{"compound": "orthorhombic Ag-Cu compound AgCu9", "space_group": "Cmmm, #65", "method": "SevenNet-0 (machine-learned potential)", "unit cell volume (Z = 2) [Å³]": 248.2}
{"compound": "hexagonal Co-Ru-Ni compound Co2RuNi", "space_group": "P-6m2, #187", "method": "MACE-MPA-0 (machine-learned potential)", "remark": "not the ground state", "volume of the conventional unit cell (Z = 1) [Å³]": 47.30}
{"compound": "orthorhombic KBiMn2O6 (potassium bismuth manganese oxide)", "space_group": "Ima2, #46", "method": "PBE", "unit-cell volume (Z = 4) [Å³]": 506.4, "volume per atom [Å³]": 12.66}
{"compound": "MnCl2", "space_group": "C2/m", "method": "rev-vdW-DF2", "unit cell volume [Å³]": 133.5, "number of atoms in the cell": 6}
{"compound": "tetragonal Mg-Zr-Fe-Rh compound Mg2ZrFeRh4", "space_group": "P4/mmm, #123", "method": "SevenNet-l3i5 (machine-learned potential)", "unit cell volume (Z = 1) [Å³]": 124.5, "volume per atom [Å³]": 15.56}
{"compound": "TiIrF5", "space_group": "I-4", "method": "r2SCAN+U", "cell volume V [Å³]": 869.1, "number of formula units Z": 8, "volume per atom [Å³]": 15.52}
{"compound": "tetragonal Pd14GaSi (palladium gallium silicide)", "space_group": "P4/mmm, #123", "method": "r2SCAN", "volume of the unit cell [Å³]": 234.4, "number of formula units Z": 1}
{"compound": "RaAc2PdO5", "space_group": "P4/mbm", "method": "r2SCAN", "volume of the conventional unit cell (18 atoms) [Å³]": 307.6}
{"compound": "rhombohedral Sr-La-Cu compound SrLaCu2", "space_group": "R3m, #160", "method": "r2SCAN+rVV10", "conventional cell volume (hexagonal axes, 12 atoms) [Å³]": 348.4, "volume per atom [Å³]": 29.03}
{"compound": "rock-salt yttrium monoantimonide", "method": "PBE", "conventional cell volume (Z = 4) [Å³]": 238.1}
{"compound": "chalcopyrite ZnGeAs2", "space_group": "I-42d", "method": "rev-vdW-DF2", "cell volume V [Å³]": 368.6, "number of formula units Z": 4}
{"compound": "trigonal La-Co compound La2Co", "space_group": "P-3m1, #164", "method": "r2SCAN", "cell volume [Å³]": 182.2, "number of atoms in the cell": 6}